At the DFT (r2SCAN) level, RuPtNiAl3 [P4mm, #99] shows a ρ(300 K) of 11.0 μΩ cm.
According to HSE06 + spin-orbit coupling, hole-type charge carriers in InS (indium monosulfide) [P6_3/mmc, #194] has a Seebeck coefficient α for a doping density of 1e+18/cm³ at 900 K of 607 μV K⁻¹, a Seebeck coefficient α for a doping density of 1e+19/cm³ at 900 K of 409 μV K⁻¹ and a Seebeck coefficient α for a doping density of 1e+20/cm³ at 900 K of 216 μV K⁻¹.
At the DFT (r2SCAN) level, TiGe3C4 [R3m, #160] shows a density of 5.307 g/cm3, a mean nearest-neighbor separation of 1.987 Å, a length of lattice vector a of 3.254 Å, a cell parameter along the c axis of 32.12 Å and a ⟨d⟩ from the Ge site to its 4 NNs of 1.988 Å.
According to DFT (r2SCAN), Zn12In [I4/mmm, #139] has an unscreened plasma energy of the conduction electrons of 8.28 eV, a minimum unscreened plasma energy over polarizations of 8.06 eV, a lowest volume plasmon energy E_p of 11.64 eV, a −ε′/ε″ (633 nm) of 2.1, a fraction of incident sunlight absorbed by an opaque specimen of 12 % and a luminous transmittance T_lum for a 10 nm thin film of 13 %.
According to r²SCAN+U, CoRuO4 [P2_1/c, #14] has a bulk modulus B_0 of 214 GPa.
According to r²SCAN+D3(BJ), BiSb3S4Te2 [Cm] has a length of lattice vector a of 19.29 Å, a unit-cell edge length b of 4.050 Å, a cell parameter along the c axis of 7.096 Å, a density of 5.778 g/cm3, a mean nearest-neighbor separation of 2.755 Å and a conventional unit cell angle β of 96.92 deg.
At the BEEF-vdW level, Nb2W2Mo [Fmm2, #42] shows a DOS within ~0.2 eV of E_F of 0.555 states/eV per atom.
At the rVV10 level, AlZn3GaSe6 [R3m, #160] (constrained to the ScZn3GaSe6 lattice) shows a lowest ω_opt(Γ) (< 0 if imaginary) of 23.53 1/cm.
According to DFT (r2SCAN), SrCa2Ga4 [Immm] (+3.6% biaxial strain in the (001) plane) has a DOS within ~0.2 eV of E_F of 0.529 states/eV per atom, an energy difference ΔE with respect to the unstrained lattice of 15.98 meV per atom and a mean in-plane stress σ_∥ (positive = tensile) of 2.576 GPa.
According to DFT (r2SCAN), NiIr [Pmma] has an average Bader volume of Ni of 9.5 Å3 and an average Bader volume of Ir of 15.4 Å3.
At the DFT (r2SCAN) level, Sc5Zr4Ag [P4/mmm, #123] shows an unscreened plasma energy of the conduction electrons of 2.96 eV, a minimum unscreened plasma energy over polarizations of 2.11 eV, a lowest volume plasmon energy E_p of 14.36 eV, a −ε′/ε″ (633 nm) of 0.21, a fraction of incident sunlight absorbed by an opaque specimen of 39 % and a luminous transmittance T_lum for a 10 nm thin film of 27 %.
At the hybrid DFT (HSE06) level, Sr6ScCr(BO3)6 [R-3, #148] shows an optical dielectric constant of 3.08, a refractive index (RI) of 1.76, a birefringence of 0.037, a sub-gap reflectivity R of 0.075 and an electronic polarizability volume of 37.3 Å³ per formula unit.
According to hybrid DFT (HSE06), TlCrMo2O8 [Pnma, #62] has an optical dielectric constant of 3.87, a refractive index (RI) of 1.97, a birefringence of 0.064, a sub-gap reflectivity R of 0.106 and an electronic polarizability volume of 21.8 Å³ per formula unit.
At the DFT (r2SCAN) level, Bi5Rh2O12 [C2/m, #12] shows an ε_2^inter(0.5 eV) of 36, an ε_2^inter(0.75 eV) of 12, an ε_2^inter(1 eV) of 5.2, an ε_2^inter(1.25 eV) of 3.7, an ε_2^inter(1.5 eV) of 2.8 and an ε_2^inter(2 eV) of 1.7.
At the hybrid DFT (HSE06) level, NaCu2VS4 [P-42m, #111] (remark: doubtful) shows an electron band mass of 2.85 m₀.
According to r²SCAN+rVV10, non-crystalline Si-C-N-O (17 at.% C, 11 at.% N and 8 at.% O, balance Si, density 2.235 g/cm³) (remark: a learned potential made the glass; this method failed its lab check; its conductivities tend to be low) has a thermal conductivity at 300 K from Allen-Feldman theory of 0.698 W/(m K) and a coefficient of thermal diffusivity at 300 K of 0.417 mm²/s.